Calculated properties

| Crystal | Symmetry | Case | Method | Range of the isomer shifts of ¹²¹Sb's sites [mm/s] | Quadrupole coupling of ¹²¹Sb [mm/s] |
|---|---|---|---|---|---|
| AcSbTe | P4/nmm | element: Sb | r2SCAN meta-GGA | 0.00 | 23.02 |